DFT results

When hcp Os (0001) on a cubic BAs (110) substrate is calculated with r²SCAN+rVV10 (remark: this method failed a lab check: work of separation), the W_sep is 3.06 J/m^2.
We ran r²SCAN+rVV10 on hexagonal Nb5N6 (0001) on an α-Mg3Sb2 (0001) substrate (remark: this method failed a lab check: work of separation) and found that its W_sep is 1.99 J/m^2.
When orthorhombic W2C (010) on a layered LiNbO2 (0001) substrate is calculated with r²SCAN+rVV10 (remark: this method failed a lab check: work of separation), the W_sep is 1.21 J/m^2.
When tetragonal Bi2O2Se (112) on a trigonal SrMg2As2 (10-11) substrate is calculated with r²SCAN+rVV10, the W_sep is 0.820 J/m^2, the shortest distance across the interface is 1.96 Å and the interface dipole is 0.319 eV.